DFT results

CdPb2SeTe2 (space group I-4m2); TASK (remark: doubtful); harmonic mean of the directional hole effective masses 1.441 mₑ
cesium gallium telluride (CsGaTe2) (space group C2/c); r²SCAN+rVV10; energy above the convex hull 0.0 meV per atom; E_coh 3.10 eV atom⁻¹; theoretical density 4.88 g cm⁻³; DFT+SOC formation energy -0.890 eV atom⁻¹